DFT results

Crystal	Symmetry	Method	Electrostatic potential step across the monolayer [eV]	Monolayer thickness excluding van der Waals radii [Å]	Layer strain upon isolation from the bulk [%]	Interlayer d-spacing of the bulk [Å]	Shortest interlayer contact distance d_min [Å]
TiSeS	P63mc	r2SCAN+rVV10	0.02	2.92	0.0	6.07	3.73